First-principles data

Nb<sub>5</sub>Si (Cmmm); r2SCAN meta-GGA; C44 72.4 GPa; C55 93.2 GPa; C66 11.0 GPa
Al<sub>9</sub>Ga<sub>2</sub>Ag (P4/mmm); r2SCAN meta-GGA (remark: elastically unstable); C11 113 GPa; C12 43.5 GPa; C13 68.1 GPa; C33 157 GPa; C44 24.8 GPa; C66 -38.6 GPa